Simulation summary

crystal; space group; system; functional; result
CuFe₂Hf₅; R3̄m; -; r2SCAN; atomic volume 21 Å3/atom
BiAsTeSe₂; R3m; -; HSE06 with spin–orbit coupling; "electrical conductivity per relaxation time σ/τ of the undoped material at room temperature 0.0057 ×10¹⁸ per Ω m s; electrical conductivity per relaxation time σ/τ of the undoped material at 600 K 0.21 ×10¹⁸ per Ω m s; electrical conductivity per relaxation time σ/τ of the undoped material at 900 K 1.0 ×10¹⁸ per Ω m s"
PuCaO₂Br; P2₁/m; -; r²SCAN shifted to the HSE06 gap; "refractive index at 589 nm in a direction 44° from the a axis 1.93; refractive index n for 589 nm light polarised at 30° to the c axis 2.01; index of refraction for b-polarized light (589 nm) 2.12"
C₁₅H₁₀N₂S; P1̄; -; r²SCAN+rVV10; "electron effective mass in a direction tilted 3 degrees from the c axis 1.6 m_e; electron effective mass at 4° from the normal to the bc plane 3.0 m_e; effective mass of electrons (2° from the normal to the a–c plane) 16 m_e"
Pt₃Zr; P6₃/mmc; -; r2SCAN; "shortest Pt–Pt distance 2.80 Å; minimum Zr–Pt interatomic distance 2.84 Å"
NdCsSe₂; P6₃/mmc; -; r²SCAN+rVV10; atomic volume 34 Å3/atom
Au₂ScYGe₂; P3m1; -; HSE06; computed electronic band gap Eg with SOC included 0.00 eV
Sc₃C₂Sb; P6₃/mmc; -; r2SCAN; "electric field gradient (EFG) Vzz at carbon nuclei 0.30 ×10²¹ V/m²; quadrupole asymmetry parameter for carbon 0.00; electric field gradient (EFG) Vzz at antimony nuclei -47.6 ×10²¹ V/m²; quadrupole asymmetry parameter for antimony 0.00; absolute value of the nuclear quadrupole coupling constant of antimony 625 MHz; highest NQR transition frequency for Sb 188 MHz"
Hf6SiGe5; C2; -; MS2; computed VBM–CBM gap 0.0 eV
TlNpO₅C; P6₃/mmc; -; r²SCAN+U; size of the spin moment per neptunium atom with spin-orbit interaction included 1.50 Bohr magnetons
K4(H6TeO6)(P4O12)·2H2O; C2/c; (11-1) surface, ending in H (out of HOP) over O (out of KH2O), O (out of TeO2), KH2 (out of KH2O), 2 O (out of HO3), OP (out of HOP), half a plane of H, H, K (out of KHO) and O, from the bulk band edges; HSE06; surface EA 2.2 eV
KNbO3/Ba0.5Pb0.5TiO3 on Ba0.5Pb0.5TiO3(001); -; -; a dielectric-dependent hybrid with spin–orbit coupling; "valence band lineup (KNbO₃ measured from Ba₀.₅Pb₀.₅TiO₃) -0.760 eV; computed band gap of KNbO₃ 2.929 eV; computed band gap of Ba₀.₅Pb₀.₅TiO₃ 2.553 eV"
Al3P2As; Pmn21; -; LDA; "directional harmonic mean hole mass ⟨1/mh*⟩⁻¹ 0.395 m_e; G_VRH 45.23 GPa; polycrystalline Young's modulus (Hill) 115.3 GPa; Poisson's ratio (Voigt–Reuss–Hill average) 0.275; empirical-model Hv 6.829 GPa"
Cs2AsS5; P-1; -; r²SCAN+rVV10; "Bader partial charge averaged over Cs sites 0.83 e; Bader partial charge averaged over As sites 1.14 e; Bader partial charge averaged over S sites -0.56 e"
Sn₃PtPd₁₂; P4/mmm; -; r2SCAN; "palladium 4d occupation number per atom 9.3; mean energy of the filled palladium 4d states measured from the Fermi level -2.72 eV; platinum 5d occupation number per atom 9.0; mean energy of the filled platinum 5d states measured from the Fermi level -2.63 eV; tin 5s occupation number per atom 1.4; mean energy of the filled tin 5s states measured from the Fermi level -7.86 eV"
PdAsS (001); P2₁3; d_slab = 11.8 Å; v2-sregTM; surface ionisation energy 5.1 eV
Cu₂ScAs₂; P3̄m1; -; r2SCAN; "mean Bader atomic volume of scandium 11.1 Å^3; mean Bader atomic volume of copper 13.6 Å^3; mean Bader atomic volume of arsenic 23.6 Å^3"
CrRbP₂Se₄S₃; C2; -; r²SCAN+rVV10; heat of formation -0.6 eV/atom
KEuS2; R-3m; -; r²SCAN+rVV10; "bulk-to-shear modulus ratio 1.65; P-wave velocity VP 4.38 km s⁻¹; transverse elastic wave velocity vt 2.54 km s⁻¹; Debye-averaged speed of sound 2.81 km s⁻¹; T_Debye 280 K; κ_min 0.59 W/(m·K)"
NaPuP₂O₈; C2/m; -; r²SCAN+U; μ_Pu 2.84 Bohr magnetons
Ruddlesden-Popper Ba2SnO4; I4/mmm; -; G0W0+BSE; "binding energy of the lowest zero-momentum exciton 0.511 eV; excitation energy of the lowest-lying bright excitonic state 4.808 eV; n(589 nm) with excitonic effects 2.016"
γ-FeSi₂; -; -; HSE06; "near-Fermi-level density of states (DOS, window half-width ≈ 0.2 eV) 0.687 states/eV per atom; average band velocity magnitude at EF 5.372 10⁵ m/s"
BeLiP; R3̄m; -; HSE06; computed minimum direct band gap 2.947 eV
Ti₃CP; Cmcm; -; r2SCAN; "Bader partial charge averaged over Ti sites 1.34 e; Bader partial charge averaged over C sites -2.11 e; Bader partial charge averaged over P sites -1.90 e"